Simulation summary

- YZnAsO (P4/nmm, no. 129), O vacancy defect (Vac$_\text{O}$): r²SCAN with HSE06 band edges (remark: further charges may be stable) zero-phonon energy for hole capture at a centre of charge 0 1.10 eV, average vibrational quantum for hole capture by a center of charge 0 36 meV
- Cs2LiScCl6 (R-3m), Cl vacancy, site 18h at 0.16 0.84 0.46: r²SCAN+rVV10 with HSE06 band edges zero-phonon energy for hole capture at a centre of charge 0 4.58 eV, lattice relaxation energy for hole capture by the 0 charge state 1.02 eV, average vibrational quantum for hole capture by a center of charge 0 32 meV, lower bound on the electron–phonon coupling strength (Huang–Rhys S) for hole capture at defect charge 0 32.0, classical activation barrier to radiationless hole capture at a centre of charge 0 3.11 eV, E$_{em}$ (radiative h⁺ capture, initial charge 0) 3.56 eV
- perovskite KMgF3 (Pm-3m), K on Mg's site: r²SCAN with HSE06 band edges (remark: further charges may be stable) ZPL (e⁻ capture at q = 0) 6.52 eV, d$_{FC}$ (electron capture, initial charge state 0) 2.90 eV, average phonon energy for electron capture in charge state 0 60 meV, HR factor S, lower limit (e⁻ capture, charge state 0) 48.7, classical barrier for nonradiative electron capture in the 0 charge state 1.13 eV, vertical emission energy for radiative electron capture by the 0 state 3.62 eV
- scheelite-type calcium molybdenum oxide (I4$_{1}$/a, no. 88), N atom occupying an O lattice site (N$_\text{O}$): r²SCAN with HSE06 band edges (remark: further charges may be stable) ZPL (e⁻ capture at q = 0) 2.62 eV, d$_{FC}$ (electron capture, initial charge state 0) 0.93 eV, average phonon energy for electron capture in charge state 0 73 meV, HR factor S, lower limit (e⁻ capture, charge state 0) 12.7, classical barrier for nonradiative electron capture in the 0 charge state 0.77 eV, vertical emission energy for radiative electron capture by the 0 state 1.69 eV
- LiCaTmF$_{6}$ (P4$_{2}$nm, no. 102), F vacancy defect (Vac$_\text{F}$), Wyck. 4c, x/a = 0.2, y/b = 0.2, z/c = 0.51: r²SCAN with HSE06 band edges (remark: further charges may be stable) zero-phonon energy for hole capture at a centre of charge 0 7.59 eV, lattice relaxation energy for hole capture by the 0 charge state 2.04 eV, average vibrational quantum for hole capture by a center of charge 0 37 meV, lower bound on the electron–phonon coupling strength (Huang–Rhys S) for hole capture at defect charge 0 54.9, classical activation barrier to radiationless hole capture at a centre of charge 0 3.77 eV, E$_{em}$ (radiative h⁺ capture, initial charge 0) 5.55 eV
- BaSi2O2N2 (Pbcn), V on Si's site: r²SCAN with HSE06 band edges zero-phonon energy for hole capture at a centre of charge 0 2.49 eV, lattice relaxation energy for hole capture by the 0 charge state 1.05 eV, average vibrational quantum for hole capture by a center of charge 0 86 meV, lower bound on the electron–phonon coupling strength (Huang–Rhys S) for hole capture at defect charge 0 12.3, classical activation barrier to radiationless hole capture at a centre of charge 0 0.49 eV, E$_{em}$ (radiative h⁺ capture, initial charge 0) 1.44 eV
- CsBaB3O6 (P321), B vacancy, site 6g at 0.2 0.58 0.71: r²SCAN with HSE06 band edges ZPL (e⁻ capture at q = 0) 3.08 eV, d$_{FC}$ (electron capture, initial charge state 0) 1.76 eV, average phonon energy for electron capture in charge state 0 65 meV, classical barrier for nonradiative electron capture in the 0 charge state 0.25 eV, vertical emission energy for radiative electron capture by the 0 state 1.32 eV, luminescence band width at room temperature for capture of an electron by the defect with charge 0 0.86 eV
- monoclinic lanthanum dititanate, O vacancy defect (Vac$_\text{O}$), 2a site at (0.4, 0.76, 0.06): DD-RSH-CAM (remark: further charges may be stable) zero-phonon energy for hole capture at a centre of charge +1 4.30 eV, lattice relaxation energy for hole capture by the +1 charge state 1.29 eV, average vibrational quantum for hole capture by a center of charge +1 73 meV, lower bound on the electron–phonon coupling strength (Huang–Rhys S) for hole capture at defect charge +1 17.6, classical activation barrier to radiationless hole capture at a centre of charge +1 1.76 eV, E$_{em}$ (radiative h⁺ capture, initial charge +1) 3.01 eV
- ordered K$_{1.25}$Na$_{0.75}$MoO$_{4}$ (P1, no. 1), O interstitial (O$_\text{i}$): r²SCAN with HSE06 band edges zero-phonon energy for hole capture at a centre of charge -1 3.45 eV, lattice relaxation energy for hole capture by the -1 charge state 2.63 eV
- pseudowollastonite-type barium metagermanate, N atom occupying an O lattice site (N$_\text{O}$), Wyckoff site 8f, x = 0.11, y = 0.31, z = 0.75: r²SCAN with HSE06 band edges (remark: further charges may be stable) ZPL (e⁻ capture at q = 0) 3.06 eV, d$_{FC}$ (electron capture, initial charge state 0) 1.12 eV, average phonon energy for electron capture in charge state 0 58 meV, HR factor S, lower limit (e⁻ capture, charge state 0) 19.3, classical barrier for nonradiative electron capture in the 0 charge state 0.85 eV, vertical emission energy for radiative electron capture by the 0 state 1.94 eV
- Mg2TeSe (I-42d), Te on Se's site: r²SCAN+rVV10 with HSE06 band edges ZPL (e⁻ capture at q = +1) 3.05 eV, d$_{FC}$ (electron capture, initial charge state +1) 0.39 eV, average phonon energy for electron capture in charge state +1 26 meV, HR factor S, lower limit (e⁻ capture, charge state +1) 14.9, classical barrier for nonradiative electron capture in the +1 charge state 4.49 eV, vertical emission energy for radiative electron capture by the +1 state 2.66 eV
- terbium orthophosphate (TbPO$_{4}$) (I4$_{1}$/amd, no. 141), Tb interstitial (Tb$_\text{i}$): r²SCAN with HSE06 band edges ZPL (e⁻ capture at q = +2) 4.07 eV, d$_{FC}$ (electron capture, initial charge state +2) 2.20 eV, average phonon energy for electron capture in charge state +2 31 meV, classical barrier for nonradiative electron capture in the +2 charge state 0.39 eV, vertical emission energy for radiative electron capture by the +2 state 1.86 eV, luminescence band width at room temperature for capture of an electron by the defect with charge +2 0.84 eV
- Sc$_{3}$Ga$_{5}$O$_{12}$ (Ia-3d, no. 230), Ga vacancy defect (Vac$_\text{Ga}$), 24d site (0.38, 0, 0.25): r²SCAN with HSE06 band edges ZPL (e⁻ capture at q = +1) 3.08 eV, classical barrier for nonradiative electron capture in the +1 charge state 0.00 eV
- perovskite YGaO$_{3}$ (Pnma, no. 62), Y-on-Ga antisite (Y$_\text{Ga}$): r²SCAN with HSE06 band edges ZPL (e⁻ capture at q = +1) 5.00 eV, d$_{FC}$ (electron capture, initial charge state +1) 1.38 eV, average phonon energy for electron capture in charge state +1 50 meV, HR factor S, lower limit (e⁻ capture, charge state +1) 27.6, classical barrier for nonradiative electron capture in the +1 charge state 2.37 eV, vertical emission energy for radiative electron capture by the +1 state 3.62 eV
- delta′-SrSiO3 (P21/c), Mn on Sr's site, site 4e at 0.26 0.59 0.34: r²SCAN with HSE06 band edges (remark: further charges may be stable) ZPL (e⁻ capture at q = +1) 4.73 eV, d$_{FC}$ (electron capture, initial charge state +1) 1.66 eV, average phonon energy for electron capture in charge state +1 71 meV, HR factor S, lower limit (e⁻ capture, charge state +1) 23.3, classical barrier for nonradiative electron capture in the +1 charge state 1.42 eV, vertical emission energy for radiative electron capture by the +1 state 3.07 eV
- lutetium digermanate (Lu$_{2}$Ge$_{2}$O$_{7}$) (P-1, no. 2), Sb atom occupying a Ge lattice site (Sb$_\text{Ge}$), atomic position 2i: 0.23, 0.94, 0.35: r²SCAN with HSE06 band edges zero-phonon energy for hole capture at a centre of charge -1 3.26 eV, lattice relaxation energy for hole capture by the -1 charge state 1.81 eV, average vibrational quantum for hole capture by a center of charge -1 33 meV, lower bound on the electron–phonon coupling strength (Huang–Rhys S) for hole capture at defect charge -1 54.3, E$_{em}$ (radiative h⁺ capture, initial charge -1) 1.45 eV
- Zn$_{3}$Mo$_{2}$O$_{9}$ (P2$_{1}$/m, no. 11), O interstitial (O$_\text{i}$): r²SCAN with HSE06 band edges zero-phonon energy for hole capture at a centre of charge -2 2.25 eV, classical activation barrier to radiationless hole capture at a centre of charge -2 0.28 eV, E$_{em}$ (radiative h⁺ capture, initial charge -2) 1.13 eV
- Rh2O3(II)-type aluminium oxide, N atom occupying an O lattice site (N$_\text{O}$), 8d site (0.15, 0.39, 0.4): r²SCAN with HSE06 band edges ZPL (e⁻ capture at q = 0) 4.53 eV, d$_{FC}$ (electron capture, initial charge state 0) 1.67 eV, average phonon energy for electron capture in charge state 0 79 meV, HR factor S, lower limit (e⁻ capture, charge state 0) 21.2, vertical emission energy for radiative electron capture by the 0 state 2.87 eV
- BaGeTeO$_{6}$ (P312, no. 149), O interstitial (O$_\text{i}$): r²SCAN with HSE06 band edges ZPL (e⁻ capture at q = +1) 3.23 eV, d$_{FC}$ (electron capture, initial charge state +1) 1.57 eV, average phonon energy for electron capture in charge state +1 68 meV, HR factor S, lower limit (e⁻ capture, charge state +1) 22.9, classical barrier for nonradiative electron capture in the +1 charge state 0.44 eV, vertical emission energy for radiative electron capture by the +1 state 1.66 eV
- BaGa$_{4}$O$_{7}$ (Pmn2$_{1}$, no. 31), K atom occupying a Ba lattice site (K$_\text{Ba}$): r²SCAN with HSE06 band edges (remark: further charges may be stable) ZPL (e⁻ capture at q = 0) 3.19 eV, d$_{FC}$ (electron capture, initial charge state 0) 1.16 eV, average phonon energy for electron capture in charge state 0 54 meV, HR factor S, lower limit (e⁻ capture, charge state 0) 21.6, classical barrier for nonradiative electron capture in the 0 charge state 0.89 eV, vertical emission energy for radiative electron capture by the 0 state 2.03 eV
- potassium lanthanum sulfide (KLaS$_{2}$) (R-3m, no. 166), S vacancy defect (Vac$_\text{S}$): r²SCAN+rVV10 with HSE06 band edges (remark: further charges may be stable) zero-phonon energy for hole capture at a centre of charge +1 2.02 eV, lattice relaxation energy for hole capture by the +1 charge state 0.67 eV, average vibrational quantum for hole capture by a center of charge +1 23 meV, lower bound on the electron–phonon coupling strength (Huang–Rhys S) for hole capture at defect charge +1 29.4, classical activation barrier to radiationless hole capture at a centre of charge +1 0.69 eV, E$_{em}$ (radiative h⁺ capture, initial charge +1) 1.36 eV
- zirconium(IV) molybdate (ZrMo$_{2}$O$_{8}$) (C2/m, no. 12), Nb atom occupying a Mo lattice site (Nb$_\text{Mo}$): r²SCAN+rVV10 with HSE06 band edges ZPL (e⁻ capture at q = 0) 3.15 eV, d$_{FC}$ (electron capture, initial charge state 0) 1.15 eV, average phonon energy for electron capture in charge state 0 76 meV, HR factor S, lower limit (e⁻ capture, charge state 0) 15.1, classical barrier for nonradiative electron capture in the 0 charge state 0.87 eV, vertical emission energy for radiative electron capture by the 0 state 2.00 eV
- SrSnSi$_{3}$O$_{9}$ (P-6c2, no. 188), N atom occupying an O lattice site (N$_\text{O}$), Wyckoff site 6k, x = 0.42, y = 0.29, z = 0.25: r²SCAN with HSE06 band edges (remark: further charges may be stable) ZPL (e⁻ capture at q = 0) 2.95 eV, d$_{FC}$ (electron capture, initial charge state 0) 1.41 eV, average phonon energy for electron capture in charge state 0 84 meV, classical barrier for nonradiative electron capture in the 0 charge state 0.42 eV, vertical emission energy for radiative electron capture by the 0 state 1.54 eV, luminescence band width at room temperature for capture of an electron by the defect with charge 0 0.84 eV
- CaGeSiO5 (C2/c), Si vacancy: r²SCAN with HSE06 band edges (remark: further charges may be stable) zero-phonon energy for hole capture at a centre of charge -3 3.08 eV, lattice relaxation energy for hole capture by the -3 charge state 1.64 eV, average vibrational quantum for hole capture by a center of charge -3 25 meV, lower bound on the electron–phonon coupling strength (Huang–Rhys S) for hole capture at defect charge -3 64.8, classical activation barrier to radiationless hole capture at a centre of charge -3 0.32 eV, E$_{em}$ (radiative h⁺ capture, initial charge -3) 1.44 eV
- RbLaW2O8 (C2/m), N on O's site, site 4i at 0.49 0 0.65: r²SCAN with HSE06 band edges (remark: further charges may be stable) ZPL (e⁻ capture at q = 0) 3.00 eV, d$_{FC}$ (electron capture, initial charge state 0) 1.12 eV, average phonon energy for electron capture in charge state 0 59 meV, HR factor S, lower limit (e⁻ capture, charge state 0) 19.0, classical barrier for nonradiative electron capture in the 0 charge state 0.80 eV, vertical emission energy for radiative electron capture by the 0 state 1.88 eV
- defect chalcopyrite zinc gallium sulfide (I-4, no. 82), Li atom occupying a Zn lattice site (Li$_\text{Zn}$): r²SCAN with HSE06 band edges (remark: further charges may be stable) ZPL (e⁻ capture at q = 0) 2.89 eV, d$_{FC}$ (electron capture, initial charge state 0) 0.59 eV, average phonon energy for electron capture in charge state 0 27 meV, HR factor S, lower limit (e⁻ capture, charge state 0) 21.5, classical barrier for nonradiative electron capture in the 0 charge state 2.25 eV, vertical emission energy for radiative electron capture by the 0 state 2.30 eV
- GeAsSe (C2/m, no. 12), P atom occupying a Se lattice site (P$_\text{Se}$): r²SCAN+rVV10 with HSE06 band edges zero-phonon energy for hole capture at a centre of charge -1 0.84 eV, lattice relaxation energy for hole capture by the -1 charge state 0.14 eV, average vibrational quantum for hole capture by a center of charge -1 21 meV, lower bound on the electron–phonon coupling strength (Huang–Rhys S) for hole capture at defect charge -1 6.7, classical activation barrier to radiationless hole capture at a centre of charge -1 0.86 eV, E$_{em}$ (radiative h⁺ capture, initial charge -1) 0.70 eV
- fibrous red phosphorus (P), H interstitial (H$_\text{i}$): r²SCAN+rVV10 with HSE06 band edges zero-phonon energy for hole capture at a centre of charge -1 1.44 eV, lattice relaxation energy for hole capture by the -1 charge state 0.28 eV, E$_{em}$ (radiative h⁺ capture, initial charge -1) 1.16 eV, PL band width W(300 K) for hole capture by the -1 state 0.31 eV
- Ge$_{7}$Si$_{25}$ (P1, no. 1), N atom occupying a Ge lattice site (N$_\text{Ge}$), 1a site at (0.87, 0.37, 0.75): r²SCAN with HSE06 band edges (remark: further charges may be stable) ZPL (e⁻ capture at q = 0) 0.59 eV, d$_{FC}$ (electron capture, initial charge state 0) 0.50 eV, average phonon energy for electron capture in charge state 0 12 meV, HR factor S, lower limit (e⁻ capture, charge state 0) 40.8, classical barrier for nonradiative electron capture in the 0 charge state 0.00 eV
- LaV$_{2}$O$_{6}$(IO$_{3}$) (Pbcm, no. 57), F atom occupying an O lattice site (F$_\text{O}$), crystallographic site 4d, (x, y, z) = (0.48, 1.0, 0.25): r²SCAN with HSE06 band edges zero-phonon energy for hole capture at a centre of charge 0 3.00 eV, lattice relaxation energy for hole capture by the 0 charge state 1.50 eV, average vibrational quantum for hole capture by a center of charge 0 47 meV, lower bound on the electron–phonon coupling strength (Huang–Rhys S) for hole capture at defect charge 0 32.2, classical activation barrier to radiationless hole capture at a centre of charge 0 0.37 eV, E$_{em}$ (radiative h⁺ capture, initial charge 0) 1.50 eV
- ordered Cs$_{0.4}$Rb$_{0.6}$Br (C2/m, no. 12), Br vacancy defect (Vac$_\text{Br}$), crystallographic site 2d, (x, y, z) = (0, 0.5, 0.5): r²SCAN+rVV10 with HSE06 band edges zero-phonon energy for hole capture at a centre of charge 0 4.62 eV, lattice relaxation energy for hole capture by the 0 charge state 1.05 eV, E$_{em}$ (radiative h⁺ capture, initial charge 0) 3.57 eV, PL band width W(300 K) for hole capture by the 0 state 0.55 eV
- Ni$_{2}$Sc$_{2}$O$_{7}$ (Fd-3m, no. 227), Ni-on-Sc antisite (Ni$_\text{Sc}$): r²SCAN with HSE06 band edges ZPL (e⁻ capture at q = +1) 1.30 eV, d$_{FC}$ (electron capture, initial charge state +1) 0.26 eV, average phonon energy for electron capture in charge state +1 65 meV, HR factor S, lower limit (e⁻ capture, charge state +1) 4.0, classical barrier for nonradiative electron capture in the +1 charge state 1.03 eV, vertical emission energy for radiative electron capture by the +1 state 1.04 eV